Simulation summary

- In3Al2P2Sb3 (R3m): r2SCAN meta-GGA cell volume V (hexagonal axes) 868.6 Å³, number of formula units Z 3
- RhCo2Ni (I4/mmm): DFT (PBEsol) volume of the conventional unit cell 91.10 Å³, number of atoms in the cell 8
- CuPAsN (C2): PET-MAD-S 1.6 (machine-learned potential) cell volume 234.4 Å³, number of formula units Z 4
- RhAs2 (P21/c): r2SCAN meta-GGA unit cell volume 209.6 Å³, number of atoms in the cell 12
- Na4LiF5 (R-3m): SevenNet-0 (machine-learned potential) unit cell volume (hexagonal axes) 359.9 Å³, number of formula units Z 3
- Nb3Au (P4/nmm): r2SCAN meta-GGA volume of the unit cell (Z = 2) 142.8 Å³, volume per atom 17.85 Å³
- Ti4GaS8 (F-43m): MS0 unit cell volume 994.0 Å³, number of atoms in the cell 52
- Mg4P6As12S (I-43m): MACE-MPA-0 (machine-learned potential) cell volume 1202 Å³, number of formula units Z 2
- Zr3Co4As4 (Pm): r2SCAN meta-GGA cell volume 176.7 Å³, number of formula units Z 1
- ScClF2 (Cmmm): HSE06+D3 unit-cell volume 319.5 Å³, number of formula units Z 4
- Y2Sc2GeBiTe2 (P2/m): DFT-LDA cell volume (8 atoms) 205.0 Å³
- Mg3Zn4Ge4TeO18 (P3): r2SCAN meta-GGA conventional cell volume (Z = 1) 301.8 Å³, volume per atom 10.06 Å³
- Ra2AsI (R-3m): PET-MAD-S 1.6 (machine-learned potential) unit cell volume (hexagonal axes, Z = 3) 566.3 Å³, volume per atom 47.19 Å³
- Cs2KYBr6 (C2/c): r2SCAN+rVV10 conventional cell volume (Z = 4) 1602 Å³
- AlBN2 (Amm2): PBE+D4 cell volume 267.0 Å³, number of formula units Z 6
- ZnCd3Te4 (P-43m): DFT (PBEsol) volume of the conventional unit cell 258.0 Å³, number of formula units Z 1, volume per atom 32.25 Å³